DFT results

We ran HSE06+D3(BJ) on trigonal C6H16ClN [P31c] (at a pressure of 2 GPa) and found that its calculated smallest valence-to-conduction band gap at the same k-point is 7.890 eV.
We ran LC-ωPBE on orthorhombic Ba3P3O10Cl [Pca2_1] (at the r²SCAN equilibrium geometry) and found that its calculated smallest valence-to-conduction band separation at the same k-point is 12.57 eV.